Calculated properties

Q: What does r²SCAN+rVV10 give for orthorhombic Er2TeS2 (Immm) (remark: 4f moments left out)?
A: The magnetic moment per formula unit is 0.00 μB.

Q: What does r²SCAN+rVV10 give for orthorhombic AlCdSbS (Pca2_1)?
A: The magnetic moment per formula unit is 0.00 μB.

Q: What does r²SCAN+rVV10 give for GeSi3 (P-4m2)?
A: The magnetic moment per formula unit is 0.00 μB.

Task: estimate the r2SCAN meta-GGA result for orthorhombic manganese tetraboride (MnB4) (Pnnm).
Answer: magnetic moment per formula unit 0.00 μB